Simulation summary

r2SCAN meta-GGA run on monoclinic Pd3Ag2Au4 intermetallic (C2/m) finished: L* = 80, redness (a*) = 1, colour coordinate b* = 5, CIE 1976 a,b chroma = 5
GGA-PBEsol run on Zr6SnPb (P-6m2), 1 + 1 superlattice finished: atomic volume = 21.8 Å^3/atom
HSE06 hybrid DFT run on WC-type niobium nitride, strained +3.6% in shear between [11-20] and [0001] (remark: without LO-TO splitting) finished: highest Γ-point phonon frequency = 600 cm-1
vdW-DF3-opt2 run on B2 ErAu finished: heat of formation = -0.93 eV per atom
r2SCAN meta-GGA run on orthorhombic Ti3Ru intermetallic (Immm) finished: DOS near EF (about ±0.2 eV) = 1.006 states/eV per atom, ⟨vF⟩ = 2.735 10⁵ m/s
r2SCAN+rVV10 run on triclinic Zr2WSe7 (zirconium tungsten selenide) (P1) finished: density = 6.18 g/cm^3, energy above the lowest-energy combination of other phases = 55 meV/atom, atomisation energy per atom = 5.02 eV per atom, DOS at EF = 0.04 per eV per atom
r2SCAN meta-GGA run on tetragonal La2MnRh3Ge4 (lanthanum manganese rhodium germanide) (P-4m2) finished: electric field gradient Vzz at La = 4.72 ×10²¹ V/m², quadrupole asymmetry parameter for lanthanum = 0.05, abs(CQ) for La = 23.5 MHz, highest pure quadrupole resonance frequency of lanthanum = 5.04 MHz, electric field gradient Vzz at Mn = -0.96 ×10²¹ V/m², quadrupole asymmetry parameter for manganese = 0.82
HISS run on orthorhombic V2Ru2Ga intermetallic (Cmcm) finished: DOS near EF (about ±0.2 eV) = 0.283 states/eV per atom